DFT results

* cubic Cu₂Mg (No. 227): BLYP volume of the conventional unit cell (Z = 8) 362.9 Å³
* CuInTe2 (Pmn21): PBEsol volume of the conventional unit cell (Z = 2) 237.8 Å³
* orthorhombic Fe₄KRbS₆ (No. 38): r2SCAN volume of the conventional unit cell (24 atoms) 567.4 Å³, volume per atom 23.64 Å³
* orthorhombic Pd₄Pt₂Cu₂Fe (No. 44): SevenNet-0 (machine-learned potential) volume of the conventional unit cell (18 atoms) 257.5 Å³
* B1 indium(II) selenide: HSE06 volume of the conventional unit cell (8 atoms) 200.9 Å³, volume per atom 25.11 Å³
* rhombohedral HgCd₇S₇Se (No. 160): Stillinger-Weber (force field) volume of the conventional unit cell (hexagonal axes) 1211 Å³, number of formula units Z 3
* tetragonal Cu₂La₂Mg (No. 127): SevenNet-0 (machine-learned potential) volume of the conventional unit cell 244.7 Å³, number of formula units Z 2
* monoclinic Fe₂Mn₃Li₂O₁₀ (No. 8): r2SCAN+U volume of the conventional unit cell 317.2 Å³, number of formula units Z 2, volume per atom 9.330 Å³
* B2 CoTi (No. 221): LAK volume of the conventional unit cell 28.36 Å³, number of formula units Z 1, volume per atom 14.18 Å³
* cubic Bi₄GaIn₃ (No. 215): PET-OMat-S (machine-learned potential) volume of the conventional unit cell 310.4 Å³, number of formula units Z 1
* MgTi2O5 (Pmmn): SevenNet-l3i5 (machine-learned potential) volume of the conventional unit cell 201.0 Å³, number of atoms in the cell 16
* CdHg3O4 (Pm): PET-MAD-S 1.6+D3(BJ) (machine-learned potential) volume of the conventional unit cell 121.3 Å³, number of formula units Z 1
* SrIn2 (I41/amd): r2SCAN+SOC volume of the conventional unit cell 387.9 Å³, number of atoms in the cell 12
* tetragonal NiLuC₂ (No. 129): r2SCAN+rVV10 volume of the conventional unit cell (Z = 2) 86.11 Å³
* monoclinic In₄Ti₃ZrSc₄ (No. 12): PET-OMat-S (machine-learned potential) volume of the conventional unit cell 516.1 Å³, number of formula units Z 2
* rhombohedral Al₂In₂ScN₅ (No. 160): r2SCAN volume of the conventional unit cell (hexagonal axes) 398.6 Å³, number of formula units Z 3
* rhombohedral PtSSe (No. 166): rVV10 volume of the conventional unit cell (hexagonal axes) 379.8 Å³, number of formula units Z 6
* monoclinic VAlScFeN₄ (No. 8): r2SCAN volume of the conventional unit cell (32 atoms) 331.8 Å³
* monoclinic TlNa₂KBr₄ (No. 10): HSE03 volume of the conventional unit cell (8 atoms) 257.2 Å³
* tetragonal PdNb₅Ta₄ (No. 123): r2SCAN volume of the conventional unit cell (Z = 1) 177.4 Å³
* B2 TiRu (Pm-3m): PBE+rVV10L volume of the conventional unit cell 28.95 Å³, number of formula units Z 1, volume per atom 14.48 Å³
* Cd4TeSe2S (P-42m): PBEsol volume of the conventional unit cell 229.9 Å³, number of atoms in the cell 8
* hexagonal SnIn₃Tl₂Ba₅ (No. 187): r2SCAN volume of the conventional unit cell 400.7 Å³, number of formula units Z 1, volume per atom 36.43 Å³
* tetragonal AlScN₂ (No. 115): SCAN volume of the conventional unit cell 49.38 Å³, number of formula units Z 1
* trigonal Co₈Fe (No. 162): r2SCAN volume of the conventional unit cell (Z = 1) 98.37 Å³, volume per atom 10.93 Å³
* MoNiAu2 (P4mm): PET-OMat-S (machine-learned potential) volume of the conventional unit cell 61.93 Å³, number of formula units Z 1
* monoclinic BiHg₃ClI₂ (No. 6): r2SCAN+D4+SOC volume of the conventional unit cell (Z = 1) 257.1 Å³
* NiCu14Si (Amm2): r2SCAN volume of the conventional unit cell (32 atoms) 363.8 Å³
* orthorhombic HfCs₂Se₃ (No. 63): r2SCAN volume of the conventional unit cell 902.5 Å³, number of formula units Z 4
* trigonal RhHgRbF₆ (No. 149): r2SCAN volume of the conventional unit cell (9 atoms) 170.1 Å³
* tetragonal Rb₂MnCl₄ (dirubidium manganese tetrachloride) (No. 139): r2SCAN+U volume of the conventional unit cell 415.9 Å³, number of atoms in the cell 14, volume per atom 29.71 Å³
* rock-salt aluminium nitride: WC volume of the conventional unit cell 66.72 Å³, number of formula units Z 4